Simulation summary

Formula; Space group; Functional; Result
CuPt-ordered GaAlAs2; R3m; r²SCAN; "volume of the unit cell (hexagonal axes) 273.9 Å³; number of atoms in the cell 12"
LiGdAu2P2; P-3m1; r²SCAN; "unit cell volume (6 atoms) 110.8 Å³; volume per atom 18.46 Å³"
Al1 Mo1 Zr2; Fm-3m, no. 225; r²SCAN; "volume of the unit cell (16 atoms) 306.2 Å³; volume per atom 19.14 Å³"
Mo1 Ni2 P4 W1; P-6m2, no. 187; r²SCAN; "volume of the conventional unit cell 107.4 Å³; number of formula units Z 1; volume per atom 13.43 Å³"